DFT results

We ran PBEsol on Sr2Bi2O5 (Pnma, No. 62) and found that its volume of the unit cell is 668.9 Å³, its number of formula units Z is 4 and its volume per atom is 18.58 Å³.

We ran r²SCAN on Bi3BS6 (Cmc2_1, No. 36) and found that its volume of the unit cell (Z = 4) is 933.6 Å³.